Simulation summary

formula & space group & system & functional & remark & substitution energy [eV] \\
\hline
orthorhombic Cs1 Hg1 Li1 Se2 & #67 & In at the Hg position, site fraction 1/6 & r2SCAN+D3(BJ)-ATM & - & 0.91 \\
Y2Rh3Sn5 & P21 & Al substituting for Sn (site 5 of 5), 1 in 20 & DFT-LDA & doubtful: it includes the strain energy of another functional's geometry & 0.11 \\
cubic Cr1 H6 Sc2 & #225 & vanadium at the Cr position, site fraction 1/4 & AM05 & doubtful: it includes the strain energy of another functional's geometry & 1.00 \\
orthorhombic C3 Mo4 Si1 & #25 & Ga at the Si position, site fraction 1/4 & PET-OMat-S (machine-learned potential) & - & 1.38 \\
chalcopyrite cadmium silicon phosphide & - & Cu at the Si position, site fraction 1/10 & DFT-LDA & doubtful: it includes the strain energy of another functional's geometry & 2.32 \\
rhombohedral Al4 As4 Cd1 Se1 & #160 & S at the As position (site 1 of 4), site fraction 1/16 & HSE06 hybrid DFT & - & 0.59 \\
ZrMoSe3Te & P3m1 & Sb substituting for Se (site 2 of 3), 1 in 12 & PET-OMAD-S (machine-learned potential) & doubtful: it includes the strain energy of another functional's geometry & 1.44 \\
YNi4Zn8 & C2/m & Pd substituting for Ni, 1 in 8 & DFT-LDA & doubtful: it includes the strain energy of another functional's geometry & -0.22 \\